A (10-12)-oriented surface of Au3 Rb3 Zn4 in P-3m1, no. 164 was studied in DFT-LDA, where its E_vac − E_F equals 3.39 eV.
A (100) film of Au4 In1 Sr1 Zn1 (about 7 Å thick) was studied in GGA-PBEsol, where its E_vac − E_F equals 4.35 eV.
Within r²SCAN, a (001)-oriented surface of Mo1 Nb2 Ti4 in P-1, no. 2 (6.0 Å film) is found to have an E_vac − E_F of 3.89 eV.
A (110)-oriented surface of Al1 V3 in P4/mmm, no. 123 (4.3 Å film) was studied in SOGGA, where its E_vac − E_F equals 4.74 eV.
Within r²SCAN, a (111)-oriented surface of Pd4 Si1 Sr1 in Pnma, no. 62 is found to have an E_vac − E_F of 3.58 eV.
A (101)-oriented surface of Al1 Au1 Y1 in Pnma, no. 62 (Y2Au termination above Al) was studied in r²SCAN, where its E_vac − E_F equals 3.17 eV.
Within r²SCAN, a (11-20)-oriented surface of Mg1 Y1 Zn1 in P-62m, no. 189 (Mg termination above 2 Y) is found to have an E_vac − E_F of 3.22 eV.
Within r²SCAN, the (11-21) surface of ScFeGe in P-62m (ending in Fe over Ge) is found to have an E_vac − E_F of 4.19 eV.